Calculated properties

IrCaSi₃ in I4mm, no. 107, (001) face, terminated by half a plane of Ca over Si / r²SCAN / E_vac − EF 3.06 eV
Mo₂WTe₆ in P3m1, no. 156 / r2SCAN+rVV10 / heat of formation -0.22 eV atom⁻¹